First-principles data

| crystal | symmetry | method | result |
|---|---|---|---|
| ZrTiNb<sub>2</sub>Si<sub>4</sub> | Pmm2 | DFT-r2SCAN | volume of the unit cell 128.7 Å³; number of formula units Z 1 |
| InSb<sub>2</sub> | P-3m1 | PBEsol+D3 | cell volume V 81.99 Å³; number of formula units Z 1 |
| Sc15In16AsO48 | R3 | r2SCANh | conventional cell volume (hexagonal axes, Z = 3) 2918 Å³ |
| Ca<sub>3</sub>Pd<sub>4</sub>Sn<sub>7</sub> | C2/m | DFT-r2SCAN | unit cell volume (Z = 2) 640.6 Å³ |
| Ba<sub>6</sub>SrYb<sub>2</sub>Al<sub>6</sub>O<sub>18</sub> | R-3m | DFT-r2SCAN | unit cell volume (hexagonal axes) 1579 Å³; number of atoms in the cell 99 |
| Ca<sub>3</sub>Tl<sub>4</sub>Al<sub>2</sub> | C2/m | MS-PBEl | volume of the conventional unit cell 483.6 Å³; number of atoms in the cell 18 |
| AlSbO<sub>4</sub> (aluminum antimonate) | P2<sub>1</sub>/c | DFT-PBEsol | unit cell volume (Z = 2) 124.4 Å³; volume per atom 10.37 Å³ |
| ScRe<sub>4</sub>N<sub>3</sub> | P-6m2 | DFT-r2SCAN | volume of the conventional unit cell 90.48 Å³; number of formula units Z 1 |
| Te2Se | R3m | PET-MAD-S 1.6+D3(BJ) (machine-learned potential) | volume of the conventional unit cell (hexagonal axes, 9 atoms) 275.6 Å³ |
| SnP (tin monophosphide) | I4mm | PET-OMAD-S (machine-learned potential) | unit cell volume 86.47 Å³; number of formula units Z 2 |
| ZrS (zirconium monosulfide) | P4/nmm | DFT (LDA) | unit cell volume 67.82 Å³; number of atoms in the cell 4 |
| CoCu<sub>3</sub>Al<sub>6</sub> | P3m1 | EAM (force field) | unit cell volume 158.5 Å³; number of atoms in the cell 10 |